{"compound": "TbAl₂Ge₂", "space_group": "No. 164", "method": "vdW-DF-cx", "remark": "4f moments left out", "magnetic moment [μB/formula unit]": 0.00}
{"compound": "HfCu", "space_group": "Cmcm", "method": "r2SCAN", "magnetic moment per formula unit [μB]": 0.00}